- C14 Laves phase ThTc2: PBEsol + spin-orbit coupling resistivity at 300 K 63.0 μΩ cm
- Al1 Ga1 Pd2 Sr1 (I-4m2, No. 119), in the SrMgPd2Ga lattice: DFT (PBEsol) resistivity at 300 K 12.3 μΩ cm
- B2 Mg1 Ni3 (P6422, No. 181): r2SCAN meta-GGA resistivity at 300 K 33.0 μΩ cm
- In1 Mg2 Rh3 (P4/mmm, No. 123): r2SCAN meta-GGA resistivity at 300 K 4.7 μΩ cm
- Ca1 Ga2 Pt2 Sc1 (P-3m1, No. 164), in the SrScPt2Ga2 lattice: r2SCAN meta-GGA resistivity at 300 K 26.6 μΩ cm
- AuCu3-type LaSn3: r2SCAN meta-GGA resistivity at 300 K 27.0 μΩ cm [experiment: resistivity = 19.5 μΩ cm (AuCu3 type, single crystal, 300 K, four-probe dc)]
- hexagonal close-packed Lu, ε_biax = +3% in the (11-20) plane: r2SCAN meta-GGA resistivity at 300 K 61.6 μΩ cm [experiment: unstrained Lu (P63/mmc): resistivity = 56 μΩ cm]
- Mo4 Nb1 Ta1 W2 (P4/mmm, No. 123): DFT (PBEsol) resistivity at 300 K 5.4 μΩ cm
- Hf2 N1 Ti1 (Immm, No. 71): r2SCAN meta-GGA resistivity at 300 K 28.0 μΩ cm
- NbAu2 (P6/mmm): PBEsol + spin-orbit coupling resistivity at 300 K 14.0 μΩ cm
- Hf2GaC (P63/mmc): r2SCAN meta-GGA resistivity at 300 K 19.3 μΩ cm
- Ag1 Ga1 Pt2 (P4/mmm, No. 123): r2SCAN meta-GGA resistivity at 300 K 3.8 μΩ cm
- Ge3 Pt1 Sr1 (I4mm, No. 107): PBEsol + spin-orbit coupling resistivity at 300 K 22.0 μΩ cm
- Rh2 Sb1 Y2 (Immm, No. 71): r2SCAN meta-GGA resistivity at 300 K 33.3 μΩ cm
- Ta4W2Ti3 (P-3m1), on the lattice of Ta4W2Mo3: r2SCAN meta-GGA resistivity at 300 K 43.2 μΩ cm
- Al1 Y3 (Pm-3m, No. 221): r2SCAN meta-GGA resistivity at 300 K 63.3 μΩ cm
- C4 Nb3 Ti1 (Cmmm, No. 65): DFT (PBEsol) resistivity at 300 K 18.0 μΩ cm
- Mo2 Nb1 Ta2 W1 (Cmmm, No. 65): DFT (PBEsol) resistivity at 300 K 4.5 μΩ cm
- Mg1 Sr1 (Pm-3m, No. 221): r2SCAN meta-GGA resistivity at 300 K 19.0 μΩ cm
- 1T-RhTe2 (P-3m1): r2SCAN meta-GGA resistivity at 300 K 38.0 μΩ cm